r2SCAN predicts that orthorhombic Y₃RuZn [Fmmm] has a shortest Zn–Zn distance of 2.44 Å and a shortest Y–Ru bond length of 2.84 Å.

r2SCAN predicts that Ga2AlB2As5 [Cm] has a mean atomic volume of 18.9 Å^3/atom.

HSE06 gives Mg on Ga's site next to O on As's site in zinc-blende GaAs [F-43m] (remark: shallow levels aren't counted) a maximum stable defect charge q of 0 e and a most negative stable charge state of -2 e.

r2SCAN+rVV10 gives SrLaCu2Sb2 [P-3m1] an elastic constant C11 of 141 GPa, an elastic constant C12 of 48.2 GPa, an elastic constant C13 of 37.1 GPa, an elastic constant C33 of 89.4 GPa, an elastic constant C44 of 40.2 GPa and an elastic constant C14 of 3.8 GPa.

r2SCAN gives monoclinic Mg₁₆Al₁₂Sb [Cm] a ħω_p of 3.47 eV, a Fermi velocity vF (rms) of 5.24 ×10⁵ m/s, a product of electrical resistivity ρ and carrier mean free path λ of 23.9 ×10⁻¹⁶ Ω m², a plasma frequency along the direction where it is lowest of 3.39 eV, a maximum Drude plasma frequency of 3.57 eV and a product of bulk resistivity and mean free path (ρ0λ) along the optimal axis of 22.3 ×10⁻¹⁶ Ω m².

r2SCAN+rVV10 predicts that R3̄m CdCN₂(011̄2) on Fm3̄m Ar(100) has an ideal work of separation (W_sep) of 0.127 J/m2, a smallest cross-interface atomic separation of 3.36 Å and an interface dipole Δ of 0.238 eV.

HSE06 + SOC gives hole carriers in tetragonal BaSr₃Ti₄O₁₂ [P4/mmm] a peak relaxation-time-normalized power factor at 300 K of 28 ×10¹⁰ W/(m K² s), a peak relaxation-time-normalized power factor at 600 K of 56 ×10¹⁰ W/(m K² s) and a peak relaxation-time-normalized power factor at 900 K of 80 ×10¹⁰ W/(m K² s).

PBEsol+DMFT at 600 K with a fixed double counting, paramagnetic predicts that cubic Hf₃VPd₄Sn₄ [P4̄3m] (double counting: fixed, bands: pbesol, kelvin: 600) has a paramagnetic DMFT band gap of 0.0 eV, a DMFT quasiparticle mass enhancement m*/mb of 2.41, a Sommerfeld parameter γ per f.u. in dynamical mean-field theory (DMFT) of 60.0 mJ/(mol K²), a maximum persistent local magnetic moment along one axis in the paramagnetic state (DMFT) of 1.78 μ_B and a largest single-axis instantaneous local moment from dynamical mean-field theory of 2.56 μ_B.

r2SCAN+rVV10 predicts that a random alloy of Ge0.622Zn0.378Te [R3m] (remark: The semilocal gap was 0.06 eV narrower at other k-points than at the end members' valleys, so the gap is too wide by about that) has a formation enthalpy of -0.12 eV per atom.

r2SCAN + SOC predicts that holes in Mo3Te2Se2S2 [P3m1] (remark: The undoped crystal's own electrons and holes change the coefficient by 10 μV/K or more up to 10²⁰ per cm³ at 300 K, up to 10²¹ at 600 K and up to 10²¹ at 900 K, and the second set's often at heavier doping and lower temperature too. Those values hang on the overlap, and on giving electrons and holes the same relaxation time. r2SCAN can close a real gap. HSE06 gives these bands no gap) has a 900 K Seebeck coefficient when doped to 1e+18 carriers per cubic centimeter of 0 μV K⁻¹, a 900 K Seebeck coefficient when doped to 1e+19 carriers per cubic centimeter of 1 μV K⁻¹, a 900 K Seebeck coefficient when doped to 1e+20 carriers per cubic centimeter of 15 μV K⁻¹ and a 900 K Seebeck coefficient when doped to 1e+21 carriers per cubic centimeter of 60 μV K⁻¹.

PET-MAD-S 1.6 (machine-learned potential) predicts that trigonal BeZn₅S₆ [P3m1] has a bulk elastic modulus of 78 GPa.

HSE06 gives monoclinic C₁₀H₁₀LiNO₃ [C2] a calculated 1L band gap of 3.07 eV.

optB88-vdW gives 4H-SiC (initial structure: P63mc, variant 2) (remark: doubtful: it includes the strain energy of another functional's geometry) a formation enthalpy of -0.30 eV per atom. Measurements on it find a formation enthalpy of -66.6 kJ/mol (4H).

HSE06 + SOC gives conduction electrons in orthorhombic Ga(NH₃)F₃ [Aem2] a 900 K Seebeck coefficient when doped to 1e+18 carriers per cubic centimeter of -555 μV K⁻¹, a 900 K Seebeck coefficient when doped to 1e+19 carriers per cubic centimeter of -358 μV K⁻¹ and a 900 K Seebeck coefficient when doped to 1e+20 carriers per cubic centimeter of -172 μV K⁻¹.

r2SCAN gives orthorhombic Mg₃AgGa₄ [Immm] a 4d orbital population per Ag atom (occupied states) of 9.8, an occupied Ag 4d band center relative to the Fermi level of -5.40 eV, a 4s orbital population per Ga atom (occupied states) of 1.4, an occupied Ga 4s band center relative to the Fermi level of -6.24 eV, a 4p orbital population per Ga atom (occupied states) of 2.7 and an occupied Ga 4p band center relative to the Fermi level of -3.15 eV.

r2SCAN + SOC predicts that tetragonal NbMn₂Pt [P4/mmm] has a Pt orbital magnetic moment (spin quantization axis along c) of 0.036 μ_B, a μ_orb of Nb (spins ∥ a) of -0.029 μ_B and a μ_orb of Pt (spins ∥ a) of 0.030 μ_B.